Task: estimate the r2SCAN+SOC result for free carriers (electrons) in Cd2Zn2Te3Se in C2, No. 5.
Answer: highest power factor over relaxation time (with a coefficient of at least 100 microvolt per K, 900 K) 6.2 ×10¹⁰ W/(m K² s)

Q: What does r2SCAN+rVV10 give for NaTl2MgBr5 in Cmc21?
A: The mean Bader charge (Na) is 0.86 e, the mean Bader charge (Tl) is 0.69 e, the mean Bader charge (Mg) is 1.72 e and the mean Bader charge (Br) is -0.79 e.

Task: estimate the r2SCAN with HSE06 band edges result for a Li atom occupying a Hg lattice site in SrHg2O2Cl2 in P21/c, No. 14 (Wyckoff position 4e at (0.4, 0.67, 0.37)).
Answer: transition level above valence band (0/-1) 1.30 eV and transition level below conduction band (0/-1) 1.78 eV

Q: What does GGA-PBEsol give for trisodium orthovanadate in I-42m, No. 121?
A: The volume is 14.8 Å³/atom.